DFT results

Formula  Space group  Theory  Result
ZnAs4 (zinc arsenide)  P2_1/c  r2SCAN meta-GGA  mean atomic volume 22 A^3/atom
Ni8Si (nickel silicide)  I4/mmm  r2SCAN meta-GGA  elastic stiffness constant C13 184.3 GPa; elastic stiffness constant C33 305.2 GPa; elastic stiffness constant C44 139.8 GPa; highest spin magnetic moment among all atomic sites 0.554 μ_B; polycrystalline Poisson's ratio ν (Hill average) 0.307; polycrystalline longitudinal elastic wave velocity vl 6.378 km/s